{"compound": "Zr16CrAs15", "space_group": "Im-3m", "method": "DFT (r2SCAN)", "total magnetization per formula unit [μB]": 0.00}
{"compound": "Mg2Sc", "space_group": "I41/amd, tetragonal", "method": "DFT (r2SCAN)", "magnetic moment [μB/formula unit]": 0.00}
{"compound": "NiCoMn2", "space_group": "Pmmm, orthorhombic", "method": "DFT (r2SCAN)", "remark": "another spin order may be lower", "magnetic moment [μB/formula unit]": 1.29}
{"compound": "Mn4N3", "space_group": "I4/mmm, tetragonal", "method": "DFT (r2SCAN)", "total magnetization per formula unit [μB]": 0.76}
{"compound": "ZnCdTeSe", "space_group": "R3m, rhombohedral", "method": "HSE06+D3", "magnetic moment per formula unit [μB]": 0.00}
{"compound": "MoNb5B12", "space_group": "Pmmm, orthorhombic", "method": "DFT (r2SCAN)", "remark": "the magnetic order is undecided", "total spin moment per formula unit [μB]": 0.41}
{"compound": "pyrochlore yttrium pyrogermanate", "space_group": "Fd-3m, cubic", "method": "DFT-PBEsol", "net magnetic moment [μB per formula unit]": 0.00}
{"compound": "H4CuO2Cl2", "space_group": "C2/m", "method": "DFT-PBEsol", "remark": "not the ground state; doubtful", "magnetic moment [μB/formula unit]": 1.00}
{"compound": "LuHoS3", "space_group": "R3c, rhombohedral", "method": "r2SCAN+rVV10", "remark": "4f moments left out", "net magnetic moment [μB per formula unit]": 0.00}
{"compound": "CaSr2SbN", "space_group": "P4/mmm, tetragonal", "method": "DFT (r2SCAN)", "total spin moment [μB/formula unit]": 0.00}
{"compound": "TlPdGd", "space_group": "P-62m, hexagonal", "method": "HISS", "magnetic moment per formula unit [μB]": 7.42}
{"compound": "Co6FeSb", "space_group": "P4/mmm, tetragonal", "method": "DFT (r2SCAN)", "remark": "another spin order may be lower", "total magnetic moment per formula unit [μB]": 11.69}
{"compound": "Pb2La", "space_group": "I41/amd, tetragonal", "method": "DFT (r2SCAN)", "total magnetic moment per formula unit [μB]": 0.00}
{"compound": "Pt5Co", "space_group": "P-62m, hexagonal", "method": "hybrid DFT (HSE06)", "remark": "another spin order may be lower", "net moment per formula unit [μB]": 4.65}
{"compound": "Sn2TiO6", "space_group": "Pnn2, orthorhombic", "method": "hybrid DFT (HSE06)", "net moment [μB/formula unit]": 0.00}
{"compound": "Li3RhO3", "space_group": "P1", "method": "DFT (r2SCAN)", "total spin moment [μB/formula unit]": 0.00}
{"compound": "Cs2GeTeSe2", "space_group": "C2/m, monoclinic", "method": "hybrid DFT (HSE06)", "net moment [μB/formula unit]": 0.00}
{"compound": "InCaSr2N", "space_group": "P4/mmm, tetragonal", "method": "r2SCAN+rVV10", "total magnetization per formula unit [μB]": 0.00}
{"compound": "ReMnSr2Sb4", "space_group": "I-4m2, tetragonal", "method": "DFT-PBE", "remark": "another spin order may be lower", "total magnetization per formula unit [μB]": 2.72}
{"compound": "hexagonal lithium cadmium borate", "method": "DFT (r2SCAN)", "magnetic moment [μB/formula unit]": 0.00}
{"compound": "Cr2Sr3Si3O12", "space_group": "Ia-3d, cubic", "method": "r2SCAN+U", "magnetic moment per formula unit [μB]": 0.00}
{"compound": "MoBaF6", "space_group": "R-3m, rhombohedral", "method": "r2SCAN+rVV10", "remark": "another spin order may be lower", "total spin moment [μB/formula unit]": 2.0}
{"compound": "AlYC", "space_group": "Cmcm, orthorhombic", "method": "optB86b-vdW", "net magnetic moment [μB per formula unit]": 0.00}
{"compound": "PtVSe3Te", "space_group": "Pm, monoclinic", "method": "HSE03", "remark": "another spin order may be lower", "magnetic moment per formula unit [μB]": 1.00}